Calculated properties

## rhombohedral YOF(0001) on zircon-type HfSiO$_{4}$(100)
r2SCAN+rVV10 results
work of separation: 1.11 J/m²
shortest distance across: 1.97 Å
interface dipole: -1.00 eV

## hexagonal Y$_{5}$Ge$_{3}$(0001) on trigonal Ge$_{2}$Sb$_{2}$Te$_{5}$(0001)
r2SCAN+rVV10 results
remark: this method failed a lab check: work of separation
work of separation: 2.37 J/m²

## R-3m RbLuS2(0001) on F-43m GaP(111)A, fit 2
r2SCAN+rVV10 results
work of separation: 0.328 J/m²
shortest distance across: 3.58 Å
interface dipole: -1.98 eV

## Li(110)/WC-terminated ζ-Fe2N-structured W$_{2}$C(110)
r2SCAN+rVV10 results
work of separation: 2.69 J/m²
work of adhesion (at most twice the metal's surface energy): 1.10 J/m²
contact angle: 0 degrees
spacing: 1.43 Å

## trigonal BeF$_{2}$(10$\bar{1}$0) on tetragonal CuGaSe$_{2}$(101)
r2SCAN+rVV10 results
work of separation: 0.558 J/m²
shortest distance across: 1.94 Å
interface dipole: 0.482 eV

## orthorhombic Ni$_{2}$Si(001) on cubic CoSi$_{2}$(111)
r2SCAN+rVV10 results
work of separation: 3.19 J/m²
shortest distance across: 2.17 Å
contact potential: -0.626 eV

## Fm-3m TiN(100) on P6/mmm YSi2(11-20), fit 2
r2SCAN+rVV10 results
work of separation: 1.01 J/m²
shortest distance across: 2.55 Å
contact potential: -1.03 eV

## delafossite PtCoO$_{2}$(0001) on rhombohedral MnTiO$_{3}$(0001)
r2SCAN+rVV10 results
remark: this method failed a lab check: work of separation
work of separation: 2.96 J/m²

## trigonal Sb$_{2}$Te(0001) on hexagonal InGaO$_{3}$(0001)
r2SCAN+rVV10 results
remark: this method failed a lab check: work of separation
work of separation: 0.33 J/m²

## B1 HoAs(100) on trigonal Te(10$\bar{1}$0), lattice match 2
r2SCAN+rVV10 results
remark: this method failed a lab check: work of separation
work of separation: 0.534 J/m²

## orthorhombic TiGe$_{2}$(111) on hexagonal AlN(10$\bar{1}$0)
r2SCAN+rVV10 results
remark: this method failed a lab check: work of separation
work of separation: 1.41 J/m²

## orthorhombic ZrPtGe(101) on hexagonal Mg(10$\bar{1}$0)
r2SCAN+rVV10 results
work of separation: 2.44 J/m²
shortest distance across: 2.48 Å
contact potential: 0.904 eV